L12 FePd3 (Pm-3m), at 10 GPa by r2SCAN+SOC -> net magnetization 1.10 μB per atom; vs experiment: FePd3 (Cu3Au type, Pm-3m) at ambient pressure: saturation moment per atom 1.09 μB (0 K, ordered state)
Zn₂VSe₄ (I-4, #82), +2.4% isotropic strain within the (001) plane by PBEsol -> net magnetization 0.14 μB per atom
Ni₉Co₂O₁₂ (C2/m, #12) by r2SCAN+U -> net magnetization 0.00 μB per atom
CrTiSbO₆ (P4₂nm, #102) by r2SCAN+U -> net magnetization 0.00 μB per atom
Pt₃Ni₄Cu (I4/mmm, #139), pressure: 10 GPa by PBEsol -> net magnetization 0.31 μB per atom
Mn₃TeO₆ (R-3, #148) by r2SCAN -> net magnetization 1.50 μB per atom
CsRbF₃ (Cm, #8) by r2SCAN -> net magnetization 0.20 μB per atom
Ca₆Rh₂Pd (Immm, #71) by r2SCAN -> net magnetization 0.03 μB per atom